Compound	Space group	Case	Method	Remark	Computed band gap Eg [eV]	expt.
Y2Ir2Si2C	C2/m	-	hybrid DFT (HSE06)	-	0.00	-
SrGe2F6	C2/c	-	hybrid DFT (HSE06)	-	5.34	-
NaPuVCl6	P-31c	-	hybrid DFT (HSE06)	-	2.76	-
CaEuAu2Sb2	P3m1	-	hybrid DFT (HSE06)	-	0.00	-
C9H7FO4	P-1	-	r2SCAN+rVV10	-	3.33	-
MoCoSi	P-62m	on the lattice of TiCoSi	SCAN	-	0.00	-
ilmenite-type NaMnCl3	-	(0001)-oriented surface, 12.3 Å thick film	HSE03	-	4.91	-
Ca5Ti2N6	P-1	-	hybrid DFT (HSE06)	-	2.87	-
Gd3UO7	P-1	-	hybrid DFT (HSE06)	-	3.48	-
Hf3S3SeTe2	P31m	-	rev-vdW-DF2	-	0.21	-
Ti2N2S	Cmc2_1	+2% [001] uniaxial strain	MS1	-	1.67	-
TeI4	I4_1/amd	biaxially strained by -1.2% in the (001) plane	HSE06+D3	doubtful: the step to a band edge, which was taken from another method's bands, may not hold here	2.45	-
GaVO4	Cmcm	-	DFT (r2SCAN)	-	3.50	-
C34H44	P-1	at 1.5 GPa	HISS	-	2.25	-
Ir5Rh	P4/mmm	-	hybrid DFT (HSE06)	-	0.00	-
Y3Rh3Ga8	Immm	-	DFT (r2SCAN)	-	0.00	-
Ca2SnS4	Pbam	-	hybrid DFT (HSE06)	-	1.71	Ca2SnS4 (orthorhombic): band gap 2.32 eV
ordered SrZr0.5Ti0.5O3	I4/m	-	hybrid DFT (HSE06)	-	4.20	-
S	P41212	at 4 GPa	rev-vdW-DF2	-	0.00	S (native sulfur, Fddd) at ambient pressure: band gap 2.6 eV (approximate)
Na4Mn3ZrSe8	R-3m	-	hybrid DFT (HSE06)	-	0.00	-
BaPtP2	P2/m	-	hybrid DFT (HSE06)	-	0.00	-
ScZrRuPt	F-43m	biaxially strained by -1% in the (001) plane	DFT (r2SCAN)	-	0.00	-
WO3	R3m	-	hybrid DFT (HSE06)	-	3.29	WO3 (P21/c): band gap 2.68 eV (bulk)
ZnGaAlO4	Imma	-	hybrid DFT (HSE06)	-	5.09	-
Yb2H3Br	P-3m1	-	EV93	4f levels left out	2.43	-
Ba5Sb2OSe	P4/mmm	fixed Ba5Bi2OSe cell	TPSSh	-	1.14	-
Ba8IrPt2	C2/m	-	DFT (r2SCAN)	-	0.00	-
ordered Na0.25Li0.75N3	C2/m	-	hybrid DFT (HSE06)	-	5.09	-
ordered CuIn0.5Al0.5TeSe	P1	-	HISS	-	1.98	-
BaEr2O4	Pnma	-	hybrid DFT (HSE06)	4f levels left out	4.79	-
C17H17O2N	P-1	-	hybrid DFT (HSE06)	-	3.67	-
Pt2Ni3Pb4	P3m1	fixed Pt2Ni3Sn4 cell	hybrid DFT (HSE06)	-	0.00	-